r²SCAN+rVV10 gives C8H18Cl4N2O4Pt [P2_1/c, no. 14] a m_e* at 2° from c of 1.2 mₑ, a m_e*[010] of 1.6 mₑ and an electron mass in a direction 2° away from the perpendicular to the b–c plane of 18 mₑ.

r²SCAN+U gives Ba2CeReO6 [C2/m, no. 12] an electron effective mass perpendicular to the bc plane of 6.8 mₑ, an electron effective mass along c of 13 mₑ and a m_e*[010] of 13 mₑ.

r²SCAN+U+rVV10 predicts that CsSrCrCl6 [P312] has a m_e* in the ab plane of 19 mₑ and an electron effective mass along c of 13 mₑ.

r²SCAN+U gives Fe5Ti3O12 [P1, no. 1] an electron effective mass along an axis tilted 23 degrees from [1−10] of 21 mₑ and an electron effective mass along an axis tilted 5 degrees from [110] of 37 mₑ.